First-principles data

r²SCAN run on SrCa₃Cu (Pm-3m) finished: imaginary part of the interband dielectric function at 3 eV = 2.3, imaginary part of the interband dielectric function at 5 eV = 2.5
r²SCAN run on LaZnC (C2/m) finished: closest C–C contact distance = 1.31 Å, closest Zn–Zn contact distance = 2.44 Å, La–C nearest-neighbor distance = 2.54 Å
r²SCAN run on Ta₃Mo₂C₃ (I4/mmm), spin-unpolarized finished: density ρ = 12.93 g cm⁻³, cohesive energy of the solid = 7.80 eV/atom, DOS(EF) = 0.219 per eV per atom
r²SCAN run on Ca₂Rh₅AgSi₂ (P4/mbm) finished: imaginary part of the interband dielectric function at 3 eV = 9.3, imaginary part of the interband dielectric function at 5 eV = 6.8
r²SCAN run on TmBi₂O₄Cl (P4/mmm), V_Cl⁰ center, 32 atoms/cell (remark: doubtful: the cells may be in different spin or electronic states, so their differences needn't come from the stated change) finished: DOS near EF (about ±0.4 eV) = 0.317 states/eV per atom, spin polarisation in the vicinity of the Fermi level = -91.69 %, total magnetization of the cell = 7.355 Bohr magnetons, largest on-site spin moment = 1.824 Bohr magnetons
r²SCAN+rVV10 with HSE06 band edges run on cubic RbF(100) on cubic GaAs(100) finished: valence band lineup (RbF measured from GaAs) = -5.14 eV, conduction band lineup (RbF measured from GaAs) = 1.29 eV
r²SCAN run on Ca₄Ga₃Sn (Pmm2) finished: modulus of rigidity (G) = 28.5 GPa, Young's modulus = 69.5 GPa, lateral contraction ratio ν = 0.22, density ρ = 3.70 g cm⁻³, bulk modulus (K) = 40.9 GPa, elastic anisotropy (universal index) = 0.39
r²SCAN run on Hf6CrAl2 (P-62m) finished: orbital-resolved DOS at EF for Hf 5d (eV⁻¹ per Hf atom) = 0.81, orbital-resolved DOS at EF for Cr 3d (eV⁻¹ per Cr atom) = 0.50, orbital-resolved DOS at EF for Al 3p (eV⁻¹ per Al atom) = 0.28
r²SCAN run on CaLaPt₂ (Amm2) finished: plasma frequency = 4.0 eV, r.m.s. band velocity at the Fermi level = 0.55 ×10⁶ m/s, total density of states at EF (spin up + spin down) = 0.49 per eV per atom, λ = 0.28, λtr = 0.27, energy below which phonons contribute 50% of the transport coupling constant λtr = 9.6 meV
r²SCAN run on Ti₃W (P4/mmm) finished: bulk modulus B = 134 GPa
r²SCAN+rVV10 run on Cs3Ca2CuCl9 (C2/m) finished: E_f = -2.3 eV/atom
r²SCAN run on MnCr₂HfS₆ (R3) finished: site-averaged Mn spin moment (incl. induced contributions) = 4.78 Bohr magnetons
GAM run on Fr2AgBiCl6 (Fm-3m) finished: hole effective mass mh* harmonically averaged over directions = 0.511 m_0
r²SCAN run on MgThNpO₆ (P-31c), 237Np Mössbauer spectrum finished: chemical isomer shift of neptunium with respect to NpAl₂ = -63 mm/s
HSE run on Sr₂MgS₃ (P-3m1) finished: cell volume per atom = 24 Å³ per atom
r²SCAN+rVV10 shifted to the HSE06 gap run on Rb2Sc2ZrS6 (C2/m) finished: n∞ = 2.32, electronic dielectric constant = 5.37, refractive index n (λ = 589 nm) = 2.49, birefringence Δn at long wavelengths = 0.201, Δn at 589 nm = 0.289, photon energy hν at the 1 per micron onset of direct absorption = 3.21 eV
r²SCAN run on Mg₂Co₆C (Fm-3m) finished: density of states at the Fermi level = 0.57 per eV per atom
TM run on Pd₈GaGe₂ (Immm), Cd_Pd center (next to 2 Ga, 2 Ge and 7 Pd), 12.5% Cd doping finished: DOS near EF (about ±0.4 eV) = 0.297 states/eV per atom
r²SCAN+U run on MnTiO₄ (P2₁/c) (remark: without LO-TO splitting) finished: highest Γ-point phonon frequency = 797 cm-1
AM05 run on ScHf₂Rh₃ (P4/mmm) finished: E_f = -0.9 eV/atom
r²SCAN run on CaPt₃Al₅ (Pnma) finished: density of states at the Fermi level with spin-orbit coupling = 0.33 per eV per atom, cohesive energy including spin-orbit coupling = 4.97 eV/atom
r²SCAN run on SrRu₂O₆ (P-31m), O 1s core level, reference: IrO2, in space group 136 finished: binding energy relative to the valence band maximum = 528.59 eV, core-level binding energy shift = -1.41 eV, core-level binding energy shift due to initial-state effects = -1.83 eV, core-hole screening contribution to the binding energy shift = 0.42 eV
PET-OMAD-S (machine-learned potential) run on GaB₄AsSb₄ (Cm), biaxial ε∥ = -1.2%, (001) plane finished: elastic strain energy = 3.131 meV per atom, average in-plane stress (σxx + σyy)/2 (tensile > 0) = -2.255 GPa
r²SCAN run on Cu5MgO8 (F-43m) finished: elastic constant C11 = 247 GPa, elastic constant C12 = 146 GPa, elastic constant C44 = 78.9 GPa